We ran SevenNet-l3i5+D3(BJ) (machine-learned potential) on 2H-AgAlO₂ and found that its unit cell volume is 88.92 Å³ and its number of formula units Z is 2.
When MgBeSi2N4 (I-4) is calculated with r²SCAN, the unit cell volume (16 atoms) is 151.2 Å³.
When Li₂NpGeSe₄ (P2/m) is calculated with r²SCAN, the volume of the unit cell is 182.6 Å³ and the number of atoms in the cell is 8.
When ScZr₄B₄C₃ (P3̄m1) is calculated with PBEsol, the cell volume V is 136.8 Å³, the number of formula units Z is 1 and the volume per atom is 11.40 Å³.
We ran r²SCAN on Sr₂Gd₂O₅ (C2/m) and found that its conventional cell volume (Z = 2) is 312.1 Å³.
We ran r²SCAN on Ag2BiCuAl4O12 (Immm) and found that its unit-cell volume is 386.4 Å³, its number of formula units Z is 2 and its volume per atom is 9.660 Å³.
We ran HSE06 on Li₂NiFe₃F₁₂ (P2) and found that its volume of the conventional unit cell (18 atoms) is 201.4 Å³.
When Ba₃BPS₇ (Pnma) is calculated with r2SCAN+rVV10, the volume of the unit cell (48 atoms) is 1226 Å³ and the volume per atom is 25.55 Å³.
We ran PBEsol on La3Cu4In4 (I-43m) and found that its unit cell volume is 488.2 Å³, its number of formula units Z is 2 and its volume per atom is 22.19 Å³.
We ran BEEF-vdW on TaRuPtNi (Pmmm) and found that its volume of the conventional unit cell (4 atoms) is 58.01 Å³ and its volume per atom is 14.50 Å³.
We ran r²SCAN on ZrNbZn₆ (P4/mmm) and found that its cell volume (8 atoms) is 124.9 Å³.
When Ni₂AlSi (Fm3̄m) is calculated with r²SCAN, the unit cell volume (Z = 4) is 178.4 Å³ and the volume per atom is 11.15 Å³.
We ran r2SCAN+rVV10 on Sn₅GeAs₆ (Cm) and found that its unit cell volume is 652.3 Å³, its number of formula units Z is 2 and its volume per atom is 27.18 Å³.
We ran PET-OMat-S (machine-learned potential) on cubic ReO₃ (Pm3̄m) and found that its volume of the unit cell is 54.46 Å³ and its number of atoms in the cell is 4.
When GeSiCSn (P3m1) is calculated with PET-OMat-S (machine-learned potential), the volume of the conventional unit cell is 75.96 Å³ and the number of atoms in the cell is 4.
When Ca₄Zn₂As₂Te₃ (P3̄m1) is calculated with HSE06, the conventional cell volume is 297.4 Å³ and the number of atoms in the cell is 11.
When Cs₂SnI (I4̄) is calculated with r2SCAN+rVV10, the volume of the conventional unit cell is 1675 Å³, the number of formula units Z is 8 and the volume per atom is 52.35 Å³.
When ZrPtSe3Te (P3m1) is calculated with rVV10, the conventional cell volume (6 atoms) is 153.0 Å³.
We ran PBE+D3(BJ) on TiHf₂S₄Se₂ (P3̄m1) and found that its volume of the unit cell is 191.9 Å³ and its number of atoms in the cell is 9.
We ran r²SCAN on Y₂Pt₇Ga₁₂ (P6̄) and found that its unit cell volume is 354.9 Å³, its number of formula units Z is 1 and its volume per atom is 16.90 Å³.
We ran SevenNet-0+D3(BJ) (machine-learned potential) on TlLiMg3O4 (Cm) and found that its unit cell volume (18 atoms) is 229.5 Å³.
When Ca₃Au₂Al₃ (Pnma) is calculated with r²SCAN, the unit-cell volume is 747.5 Å³ and the number of atoms in the cell is 32.
When CdZn3Te4 (Pmm2) is calculated with r²SCAN, the unit cell volume (8 atoms) is 240.9 Å³.
We ran r2SCAN+D3(BJ) on HBr phase III and found that its cell volume (Z = 4) is 177.4 Å³.
We ran r²SCAN on Cu₂HgSnS₄ (C2) and found that its volume of the unit cell is 341.4 Å³, its number of formula units Z is 2 and its volume per atom is 21.34 Å³.
When Hf₆Zr₇AsN₁₂ (P6̄m2) is calculated with PBEsol, the volume of the unit cell (26 atoms) is 315.6 Å³.
We ran r²SCAN on Ca₂Y₃Ni₁₀Al₂ (Imm2) and found that its cell volume (Z = 2) is 550.1 Å³.
We ran r2SCAN+rVV10 on BiNi₃O₆ (C2/m) and found that its unit-cell volume is 233.6 Å³ and its number of formula units Z is 2.
When Pb3C2Ge (P63mc) is calculated with TPSS, the unit cell volume is 283.7 Å³, the number of atoms in the cell is 12 and the volume per atom is 23.64 Å³.
When LaEuP2O8 (I-4m2) is calculated with PBEsol, the volume of the conventional unit cell (Z = 2) is 315.0 Å³.
We ran PBEsol on Pt₂NiAl₃ (P4/mmm) and found that its unit cell volume (Z = 1) is 80.89 Å³.
When Cu2Hg2O5 (P4/mmm) is calculated with r2SCAN+rVV10, the conventional cell volume is 104.0 Å³ and the number of atoms in the cell is 9.